Calculated properties

Formula & Space group & Functional & Unit cell volume [Å³] & Number of formula units Z \\
\hline
CsGeI3 & Cmc2_1, no. 36 & r2SCAN+rVV10 & 840.2 & 4 \\
Cu2HgSnSSe3 & Cm, no. 8 & vdW-DF2 & 436.3 & 2 \\